Calculated properties

Cs2ZrO3 in No. 63 | r2SCAN meta-GGA | electron polaron level depth (E_CBM − ε_pol) 0.72 eV | energy gain on self-trapping of an excess electron 0.09 eV | depth of the self-trapped electron level on Zr 0.72 eV